First-principles data

Compound & Symmetry & Method & Formation energy [eV/atom] & experiment \\
\hline
AsAl₂CNO & R3̄m, no. 166 & GGA-PBEsol & -0.66 & - \\
C₁₃H₁₅ClO & P1̄, no. 2 & r²SCAN+rVV10 & -0.14 & - \\
HfCu₄Zn & F4̄3m, no. 216 & HSE & -0.13 & - \\
Ba₈AgO₂ & C2/c, no. 15 & r²SCAN+rVV10 & -1.05 & - \\
åkermanite-type Ba₂MnGe₂O₇ & - & r²SCAN+U & -2.51 & - \\
Mg3RhBi & Pm & r²SCAN & -0.25 & - \\
CsBeAs & P6₃/mmc, no. 194 & PET-MAD-S 1.6 (machine-learned potential) & -0.47 & - \\
ScRuIn & I4mm, no. 107 & r²SCAN & -0.51 & - \\
Pd2Bi & Cmc21 & r²SCAN & -0.23 & - \\
K3ErOs2O9 & P-3m1 & r²SCAN & -1.94 & - \\
CoSi(BO3)2 & R-3 & r²SCAN+U & -2.48 & - \\
chromium nitride & Cmcm, no. 63 & r²SCAN & -0.84 & CrN (Fm-3m): formation enthalpy = -120 kJ/mol \\